DFT results

1. Sc5MoN6 (space group C2/m): DFT (r2SCAN) computed E_gap 0.00 eV
2. CdSSeZn (space group No. 156): DFT (r2SCAN) largest longitudinal piezoelectric stress constant 0.33 C m⁻², maximum d_33 over all directions 8.5 pC/N, highest piezoelectric d constant for shear deformation 15.9 pC/N, absolute value of the hydrostatic piezoelectric charge coefficient 0.6 pC/N, max. longitudinal piezo voltage constant g 94.1 mV m/N, largest squared electromechanical coupling coefficient for thickness vibration 1.5 %
3. nickel cobalt selenide NiCo3Se8 (space group No. 12): r2SCAN+rVV10 (remark: metallic, and in good metals electrons carry most of the heat) ratio of bulk modulus to shear modulus 3.00, longitudinal wave velocity 3.67 km/s, transverse sound velocity 1.76 km/s, average sound velocity 1.98 km/s, Debye temperature θ_D 226 K, minimum phonon thermal conductivity 0.59 W m-1 K-1
4. GaSnBi intermetallic, (110)-oriented film, thickness ~12 Å, In replacing the outermost Ga atoms: hybrid DFT (HSE06) (remark: doubtful) E_vac − E_F 3.94 eV